At the PET-MAD-S 1.6 (machine-learned potential) level, MoWO6 (Cmm2) shows a cell volume V of 449.7 Å³, a number of formula units Z of 4 and a volume per atom of 14.05 Å³.

According to GFN1-xTB (tight binding), InGaAl2NAs3 (Amm2) (remark: doubtful: it relaxed to a cell whose proportions differ from the given one's by over 8%) has a cell volume V (16 atoms) of 311.2 Å³ and a volume per atom of 19.45 Å³.

At the SevenNet-l3i5+D3(BJ) (machine-learned potential) level, Al2 Ca1 O6 Zr1 (R32, #155) shows a cell volume V (hexagonal axes) of 294.9 Å³, a number of atoms in the cell of 30 and a volume per atom of 9.829 Å³.

At the r²SCAN+rVV10 level, Ca2 Tb3 Te6 (C2/m, #12) shows a cell volume V (Z = 2) of 718.5 Å³ and a volume per atom of 32.66 Å³.

At the r²SCAN level, Si35C37 (P-4m2) shows a cell volume V of 734.4 Å³ and a number of atoms in the cell of 72.

According to GFN1-xTB (tight binding), TiCo2NiSi5 (P3m1) has a cell volume V of 126.1 Å³ and a number of atoms in the cell of 9.

At the r²SCAN level, C1 Ga1 Sc2 Ti1 (P4/mmm, #123) shows a cell volume V (Z = 1) of 82.60 Å³.

At the PET-OMat-S (machine-learned potential) level, In1 La1 N4 Sc2 (Pmmm, #47) shows a cell volume V of 110.4 Å³ and a number of formula units Z of 1.

According to PET-MAD-S 1.6+D3(BJ) (machine-learned potential), Se1 Te1 Zn2 (R3m, #160) has a cell volume V (hexagonal axes, 12 atoms) of 301.4 Å³.

According to HSE12, Ag1 La2 Pt1 Zn4 (Amm2, #38) has a cell volume V (Z = 2) of 331.4 Å³.

At the GGA-PBEsol level, Bi1 Ca4 N2 Sb1 Zn2 (P4/mmm, #123) shows a cell volume V of 198.7 Å³, a number of formula units Z of 1 and a volume per atom of 19.87 Å³.

According to PET-OMat-S (machine-learned potential), vanadium digermanide (I4/mmm, #139) has a cell volume V (Z = 2) of 89.52 Å³.

According to GGA-PBE, ScInGa2N4 (Pm) has a cell volume V of 107.5 Å³, a number of atoms in the cell of 8 and a volume per atom of 13.43 Å³.

At the PET-MAD-S 1.6 (machine-learned potential) level, Rb3YCl6 (R-3) shows a cell volume V (hexagonal axes) of 1069 Å³ and a number of atoms in the cell of 30.

According to r²SCAN, NiPdPt (Cmcm) has a cell volume V (12 atoms) of 166.7 Å³ and a volume per atom of 13.89 Å³.

At the r²SCAN level, Co1 Hf3 Se6 (R-3, #148) shows a cell volume V (hexagonal axes) of 662.4 Å³ and a number of atoms in the cell of 30.